DFT results

compound; symmetry; theory; result
CuAu3Ga4Te8 (copper gold gallium telluride); #81; r2SCAN+rVV10; unit cell volume (Z = 1) 462.1 Å³
Al8NAs4Sb3; #156; PET-OMat-S (machine-learned potential); "conventional cell volume 386.2 Å³; number of formula units Z 1; volume per atom 24.14 Å³"
HfTaC2; Pmmn; r2SCAN+SOC; "volume of the unit cell 93.67 Å³; number of formula units Z 2; volume per atom 11.71 Å³"
intermetallic SmAuBi2; #129; PBEsol; "conventional cell volume (Z = 2) 208.5 Å³; volume per atom 26.06 Å³"
Al2CO (aluminum monoxycarbide); #122; r2SCAN; "unit cell volume 178.3 Å³; number of formula units Z 4"
HIrSSe; R3m; HSE06; "unit cell volume (hexagonal axes) 222.7 Å³; number of formula units Z 3"
NbWSe4 (niobium tungsten selenide); #8; PBE+D3(BJ); "unit cell volume 242.1 Å³; number of formula units Z 2; volume per atom 20.17 Å³"
SrTeO3 (strontium tellurite); #14; MACE-MPA-0 (machine-learned potential); cell volume V (Z = 4) 361.7 Å³
GaYN2 (gallium yttrium nitride); #160; MS2; "conventional cell volume (hexagonal axes) 176.3 Å³; number of formula units Z 3"
intermetallic V2Os; #164; HISS+SOC; unit-cell volume (Z = 2) 78.43 Å³
RbZn4P3 (rubidium zinc phosphide); #123; r2SCAN; "cell volume V 164.9 Å³; number of formula units Z 1; volume per atom 20.61 Å³"
CSi9; #8; PBE; "cell volume V 362.4 Å³; number of formula units Z 2"
Ca3MoO6 (calcium molybdenum oxide); #146; r2SCAN; unit cell volume (hexagonal axes, 30 atoms) 398.1 Å³
K2Cu4NiCoS5; I-4m2; r2SCAN; "unit cell volume (Z = 2) 458.9 Å³; volume per atom 17.65 Å³"
LiYPtSi; F-43m; r2SCAN50; unit-cell volume (Z = 4) 259.7 Å³
MgCoO2 (magnesium cobalt oxide); #8; PBE; volume of the conventional unit cell (8 atoms) 95.45 Å³
CdI2-type tin(IV) selenide; -; PET-OMAD-S+D3(BJ) (machine-learned potential); unit cell volume (Z = 1) 70.02 Å³
Na4H3F; Pm-3m; rev-vdW-DF2; "unit-cell volume 105.4 Å³; number of atoms in the cell 8; volume per atom 13.17 Å³"
CdGa2O4 (cadmium gallate); #160; r2SCAN; "volume of the unit cell (hexagonal axes, Z = 24) 1922 Å³; volume per atom 11.44 Å³"
Al4PAs3; Pm; TPSS; "cell volume 180.6 Å³; number of formula units Z 1; volume per atom 22.57 Å³"
Ca3Co3N5; P-1; r2SCAN; unit cell volume (Z = 2) 281.6 Å³
intermetallic YZr3; #187; mBEEF; "unit cell volume 100.8 Å³; number of formula units Z 1"
Y3Ga5O4 (yttrium gallium oxide); #5; HSEsol; cell volume V (24 atoms) 414.8 Å³
MgAlInSiO6; #146; r2SCAN+rVV10; conventional cell volume (hexagonal axes, 30 atoms) 286.4 Å³
LaAlO3 (LAO); #156; PBEsol; unit cell volume (Z = 1) 65.27 Å³
Sr5Ni8Co10O36 (strontium nickel cobalt oxide); #2; r2SCAN+U; unit cell volume (Z = 1) 709.8 Å³
MgCN2 (magnesium cyanamide); #194; PBEsol; "unit-cell volume 86.82 Å³; number of atoms in the cell 8"
Rb2LiAlF6 (rubidium lithium aluminum fluoride); #225; N12; "conventional cell volume (40 atoms) 521.0 Å³; volume per atom 13.03 Å³"
cubic SrZrO3; Pm-3m; LDA; "unit-cell volume 69.06 Å³; number of atoms in the cell 5"
Cr2Mo4O9 (chromium molybdenum oxide); #60; r2SCAN+U; volume of the unit cell (60 atoms) 654.0 Å³
Al3P2As; P3m1; PBEsol; "unit cell volume 127.8 Å³; number of atoms in the cell 6"
BaY3H6 (barium yttrium hydride); #164; r2SCAN; "volume of the unit cell (Z = 2) 307.0 Å³; volume per atom 15.35 Å³"